Calculated properties

hexagonal Be3SrO4(0001) surface (space group P-62c)
functional: DFT (r2SCAN)
E_surf: 0.96 J/m²

hexagonal BeTaB(10-11) surface (space group P-6m2)
functional: DFT (r2SCAN)
E_surf: 3.49 J/m²

rhombohedral Ga2SrSb2O7(10-14) surface (space group R32)
functional: DFT (r2SCAN)
E_surf: 0.80 J/m²

orthorhombic SnHfO4(001) surface (space group Amm2)
functional: DFT (r2SCAN)
E_surf: 1.33 J/m²

tetragonal Co2TbB2(001) surface (space group I4/mmm), terminated by half a layer of Tb over B
functional: DFT (r2SCAN)
E_surf: 2.08 J/m²

rhombohedral Sc17SrB36(10-11) surface (space group R-3m)
functional: DFT (r2SCAN)
E_surf: 2.46 J/m²

hexagonal Be4Hf3ScGe4(30-31) surface (space group P-6m2)
functional: DFT-PBEsol
E_surf: 2.05 J/m²

AgCuAl2Te4 (space group I-4), (110) surface
functional: r²SCAN+rVV10
E_surf: 0.69 J/m²